Calculated properties

Task: estimate the GGA-PBEsol result for BeZnHgTe3 (Cc, no. 9).
Answer: CBM effective mass 0.10 m0

Task: estimate the r²SCAN result for CaRuGa5 (P4/mmm, no. 123).
Answer: bandwidth of hyperbolic dispersion 0.00 eV and avg. Im ε_inter for λ from 800 to 2500 nm 34

Q: What does GGA-PBEsol give for TaNb3Mo2C3 (P3m1, no. 156)?
A: The E_f is -0.46 eV/atom.

Q: What does r²SCAN give for Ca2ReC2 (Pnma, no. 62)?
A: The volumetric mass density is 5.35 g/cm³, the formation energy ΔEcp relative to the most competing phases is 53 meV per atom, the cohesive energy (E_coh) is 5.49 eV/atom and the density of states at the Fermi level is 0.22 per eV per atom.

Q: What does HSE06 give for BaSrReN3 (P63/mmc, no. 194)?
A: The calculated bandgap is 3.57 eV.

Q: What does PET-OMat-S+D3(BJ) (machine-learned potential) give for In2Ga3AsSb4 (R3m, no. 160)?
A: The lowest Γ-point phonon frequency excluding acoustic modes (imaginary reported as negative) is 26.21 cm^-1, the average lattice thermal conductivity at 300 K is 5.782 W/m-K, the basal-plane (⊥ c) lattice thermal conductivity at T = 300 K is 6.511 W/m-K and the κl,avg (300 K, no isotope scattering) is 5.817 W/m-K.

Task: estimate the HSE06 result for AgMg2(PO4)2 (I4cm).
Answer: calculated lowest direct bandgap 2.47 eV, volumetric mass density 3.03 g/cm³ and formation energy ΔEcp relative to the most competing phases 34 meV per atom

Task: estimate the r²SCAN + spin-orbit coupling result for Cu2HfS3 (P21/m, no. 11) (remark: The undoped crystal's own electrons and holes change the coefficient by 10 μV/K or more up to 10¹⁸ per cm³ at 600 K and up to 10¹⁹ at 900 K, and the second set's often at heavier doping and lower temperature too. Those values hang on the gap, and on giving electrons and holes the same relaxation time. r2SCAN usually makes a gap too narrow).
Answer: thermoelectric power of the undoped crystal at 600 K with density-of-states scattering 345 μV K⁻¹ and thermoelectric power of the undoped crystal at 900 K with density-of-states scattering 99 μV K⁻¹

Task: estimate the HISS result for ferroelectric LiTaO3 (R3c).
Answer: calculated lowest direct band-gap energy E_dir 6.282 eV
In the lab, it shows a smallest direct gap of 4.9 eV (298 K).

Q: What does r²SCAN+rVV10 with HSE06 band edges give for a Rb-on-Cd antisite (Rb_Cd) in RbCdCl3 (Pnma, no. 62) (remark: further charges may be stable)?
A: The luminescence band width at 300 K for capture of an electron by the defect with charge 0 is 0.71 eV.

Task: estimate the r²SCAN+rVV10 result for P4O9 (R-3c, no. 167).
Answer: energy offset between the first and second valence bands 0.11 eV

Q: What does r²SCAN give for Sc5In (Cmmm, no. 65)?
A: The mean Bader charge on indium atoms is -2.38 e.

Q: What does r²SCAN give for MgTi5Co6 (Immm, no. 71)?
A: The logarithmic volume derivative of the magnetic moment is 1.97 and the bulk modulus −V(∂P/∂V) is 150 GPa.

Q: What does r²SCAN+rVV10 give for GdTe (Fm-3m, no. 225)?
A: The maximum spin moment within an atomic sphere is 7.15 μB.

Task: estimate the GGA-PBEsol result for CsRbKP (F-43m).
Answer: V/N 34.2 Å3/atom

Task: estimate the r²SCAN+U result for FeAlF6 (R-3, no. 148).
Answer: compression modulus 35 GPa

Task: estimate the r²SCAN result for Na4FeO4 (P-1).
Answer: ΘCW -36 K

Task: estimate the r²SCAN result for MgZrIn6 (P4/mmm, no. 123).
Answer: imaginary part of the dielectric constant due to interband transitions at 0.5 eV 131, imaginary part of the dielectric constant due to interband transitions at 0.75 eV 102, imaginary part of the dielectric constant due to interband transitions at 1 eV 63, imaginary part of the dielectric constant due to interband transitions at 1.25 eV 54, imaginary part of the dielectric constant due to interband transitions at 1.5 eV 43 and imaginary part of the dielectric constant due to interband transitions at 2 eV 28

Q: What does HSE06 give for an Al atom occupying a Si lattice site (Al_Si) in Be2GeSiP4 (I-4, no. 82)?
A: The acceptor ionization energy (1−/0) is 0.06 eV and the E_CBM - E(1−/0) is 1.52 eV.

Q: What does r²SCAN+rVV10 give for RbMnSb (P4/nmm)?
A: The ratio of bulk modulus to shear modulus is 1.77, the speed of longitudinal sound waves is 3.09 km/s, the transverse elastic wave velocity vt is 1.75 km/s, the vm is 1.95 km/s, the characteristic Debye temperature Θ is 185 K and the minimum lattice thermal conductivity is 0.37 W/m-K.

Task: estimate the r²SCAN+rVV10 result for CuGa6Sb7Te8Cl24 (P-1, no. 2).
Answer: E_f -0.96 eV/atom

Task: estimate the r²SCAN result for anatase HfO2 (I41/amd) (+2% uniaxial strain along [001]).
Answer: mean ε_trans -0.615 %

Task: estimate the r²SCAN+rVV10 shifted to the HSE06 gap result for CsAgNpSe3 (Cmcm, no. 63).
Answer: calculated blueshift of the absorption onset from the bandgap 0.21 eV, threshold energy for direct absorption of 10 per micrometer 2.10 eV and limiting efficiency of a 0.5-micrometre-thick solar cell based on the direct absorption spectrum 23.3 %

Q: What does r²SCAN shifted to the HSE06 gap give for K2NpTa3O12 (R-3m, no. 166)?
A: The calculated blueshift of the absorption onset from the bandgap is 0.90 eV, the threshold energy for direct absorption of 10 per micrometer is 3.86 eV, the direct absorption coefficient at 589 nm is 0.00 per μm and the limiting efficiency of a 0.5-micrometre-thick solar cell based on the direct absorption spectrum is 1.3 %.

Q: What does r²SCAN+U give for TlZn2PuCl8 (R-3, no. 148)?
A: The average Bader volume of Tl is 35.1 Å³, the average Bader volume of Zn is 12.5 Å³, the average Bader volume of Pu is 20.6 Å³ and the average Bader volume of Cl is 31.3 Å³.

Task: estimate the r²SCAN shifted to the HSE06 gap result for PbCl2-type ThS2 (Pnma).
Answer: refractive index extrapolated to infinite wavelength 2.84, ion-clamped dielectric constant 8.06, index of refraction at 589 nm 3.07, double refraction at long wavelengths 0.020, birefringence value (Δn) at λ = 589 nm 0.047 and threshold energy for direct absorption of 1 per micrometer 2.71 eV

Task: estimate the HSE06 result for a (010) slab of La4O4Se3 (Amm2, no. 38) (terminated by Se (out of La4O4Se3) over La4O4Se (out of La4O4Se3) and La4O4Se3, from the bulk band edges).
Answer: surface IP 5.26 eV

Q: What does PBEsol+DMFT at 600 K with a fixed double counting give for TiMnSi (Pnma, no. 62) (double counting: fixed, bands: pbesol, kelvin: 600)?
A: The magnetic-ion contribution to the states at the poorer edge of the DMFT gap (0 if there is no gap or a wide band sets it) is 0.00 %.

Task: estimate the r²SCAN result for CaYGa4 (P6/mmm, no. 191).
Answer: small-sphere absorption in water over the 400–700 nm range 15 μm²/μm³ and small-sphere absorption in water over the 700–1350 nm range 6.1 μm²/μm³

Q: What does r²SCAN + spin-orbit coupling give for mobile holes (h⁺) in Ba2Cu2ThS5 (C2/m, no. 12) (remark: The undoped crystal's own electrons and holes change the coefficient by 10 μV/K or more up to 10¹⁸ per cm³ at 900 K, and the second set's often at heavier doping and lower temperature too. Those values hang on the gap, and on giving electrons and holes the same relaxation time. r2SCAN usually makes a gap too narrow)?
A: The Seebeck coefficient at 900 K and a carrier concentration of 1e+18 cm⁻³ is 580 μV K⁻¹, the Seebeck coefficient at 900 K and a carrier concentration of 1e+19 cm⁻³ is 548 μV K⁻¹, the Seebeck coefficient at 900 K and a carrier concentration of 1e+20 cm⁻³ is 354 μV K⁻¹ and the Seebeck coefficient at 900 K and a carrier concentration of 1e+21 cm⁻³ is 168 μV K⁻¹.

Q: What does r²SCAN give for Ca2MgPt3 (R-3m, no. 166)?
A: The Re(ε) at 633 nm is -1.1 and the imaginary relative permittivity (2nk) at 633 nm is 16.

Task: estimate the r²SCAN result for Na3Co4As4 (I-43m, no. 217).
Answer: compression modulus 77 GPa